Calculated properties

crystal & symmetry & case & functional & harmonic phonon heat capacity at 298 K calculated with a machine-learned potential [J/(mol K)] \\
\hline
hexagonal Y$_2$Ni$_2$I & P6$_3$/mmc & - & a learned potential, harmonic, at constant volume, on a structure that the potential relaxed and DFT didn't & 120.0 \\
tetragonal KNa$_2$PO$_4$ & I$\bar{4}$2m & element: Na & PET-MAD, harmonic, at constant volume, on a structure that the potential relaxed and DFT didn't & 149.6 \\
tetragonal SrCuI$_3$ & I$\bar{4}$m2 & element: Sr & a learned potential, harmonic, at constant volume, on a structure that the potential relaxed and DFT didn't & 122.5 \\
K2NbO3(OH) & Cm & - & a learned potential, harmonic, at constant volume, on a structure that the potential relaxed and DFT didn't & 152.0 \\
monoclinic SrAl$_2$Si$_2$O$_8$ & P2$_1$ & element: Sr & a learned potential, harmonic, at constant volume, on a structure that the potential relaxed and DFT didn't & 207 \\
hexagonal Sc$_3$Mg$_3$RhPd$_2$ & P$\bar{6}$2m & - & a learned potential, harmonic, at constant volume, on a structure that the potential relaxed and DFT didn't & 209.7 \\
tetragonal Zr$_2$WGe$_2$ & P4/mbm & element: Ge & a learned potential, harmonic, at constant volume, on a structure that the potential relaxed and DFT didn't & 116.0 \\
tetragonal Li$_2$HgCl$_4$ & I$\bar{4}$2m & - & a learned potential, harmonic, at constant volume, on a structure that the potential relaxed and DFT didn't & 158.2 \\